DFT results

Formula, Symmetry, Case, Theory, Remark, Formation energy of a close antisite pair [eV]
monoclinic In₃GaN₄ (indium gallium nitride), "Cm, monoclinic", "Ga and In on each other's sites, charge: 0", r2SCAN, -, -0.43
monoclinic Ba-Au-In compound Ba₆Au₃In, "P2₁/m, monoclinic", "Au and In on each other's sites, charge: 0", r2SCAN, -, 0.40
15R-BaMnO₃, -, "Ba and Mn on each other's sites, charge: 0", r2SCAN+U, "ends as another defect, in which an exchanged atom lies far from the site that it was given", 7.58
cubic Mn-Ga compound MnGa₄, "Im3̄m, cubic", "Ga and Mn on each other's sites, charge: 0", r2SCAN, -, 3.85
cubic MgZn₃S₄ (magnesium zinc sulfide), "P4̄3m, cubic", "Mg and Zn on each other's sites, charge: 0", r2SCAN, -, -0.04
tetragonal Ag₂CuPS₄, "I4̄, tetragonal", "Ag and Cu on each other's sites, charge: 0", r2SCAN, -, 0.23
TiAl3-type HfGa₃, -, "Ga and Hf on each other's sites, charge: 0", r2SCAN, -, 2.73